Simulation summary

DFT-PBEsol run on Pd₃Pt (space group I4/mmm) finished: volume of the conventional unit cell (Z = 2) = 117.1 Å³
DFT-r2SCAN run on ordered Mg₂.₅Cd₀.₅Ga (space group Amm2) finished: volume of the conventional unit cell = 324.8 Å³, number of atoms in the cell = 16, volume per atom = 20.30 Å³
DFT-r2SCAN run on AcPd₃Be₂ (space group P6/mmm) finished: volume of the conventional unit cell = 97.32 Å³, number of atoms in the cell = 6
DFT-r2SCAN run on BaHfP₂ (space group R3̄m) finished: volume of the conventional unit cell (hexagonal axes, 12 atoms) = 294.9 Å³
DFT-r2SCAN run on GdTiTaO₆ (space group P2₁/c) finished: volume of the conventional unit cell (36 atoms) = 431.6 Å³, volume per atom = 11.99 Å³
DFT-r2SCAN run on ScTaNi₂Si₂ (space group Pmn2₁) finished: volume of the conventional unit cell (Z = 2) = 166.1 Å³, volume per atom = 13.84 Å³
SevenNet-0 (machine-learned potential) run on CrAg₅ (space group C2/m) finished: volume of the conventional unit cell = 214.5 Å³, number of atoms in the cell = 12
DFT-PBEsol run on Ga2Ir (space group P4/mmm) finished: volume of the conventional unit cell = 51.51 Å³, number of formula units Z = 1
r2SCAN-L run on AlHf₄N₄ (space group I4/m) finished: volume of the conventional unit cell (18 atoms) = 220.2 Å³
DFT-PBEsol run on PtPdCo2 (space group C2/m) finished: volume of the conventional unit cell = 103.2 Å³, number of formula units Z = 2
DFT-r2SCAN run on NaDyO₂ (space group R3̄m) finished: volume of the conventional unit cell (hexagonal axes, 12 atoms) = 164.8 Å³
DFT-PBEsol run on WCo₂Ni (space group I4/mmm) finished: volume of the conventional unit cell = 90.60 Å³, number of atoms in the cell = 8
PET-OMat-S (machine-learned potential) run on NaFeAs (space group P4/nmm) finished: volume of the conventional unit cell = 108.6 Å³, number of atoms in the cell = 6
DFT-r2SCAN run on LaOs₂Ga₂C (space group P4/mmm) finished: volume of the conventional unit cell (6 atoms) = 96.97 Å³
r2SCAN+rVV10 run on full-Heusler Co₂MnGa finished: volume of the conventional unit cell = 181.3 Å³, number of formula units Z = 4
SevenNet-0 (machine-learned potential) run on MgCdS2 (space group R-3m) finished: volume of the conventional unit cell (hexagonal axes) = 301.2 Å³, number of formula units Z = 3